[r2SCAN meta-GGA] body-centered cubic Ga (Im-3m): unit cell volume = 36.31 Å³, number of atoms in the cell = 2
[r2SCAN meta-GGA] LaRhGe (Pnma): unit cell volume = 245.0 Å³, number of atoms in the cell = 12
[DFT (PBE)] Er2Fe12P7 (P-6): unit cell volume = 250.9 Å³, number of atoms in the cell = 21
[r2SCAN meta-GGA] Mg2Zn3Ga8 (C2/m): unit cell volume = 478.9 Å³, number of formula units Z = 2, volume per atom = 18.42 Å³